Simulation summary

crystal  symmetry  functional  heat of formation [eV/atom]
orthorhombic TmAu  Cmcm  DFT (r2SCAN)  -1.01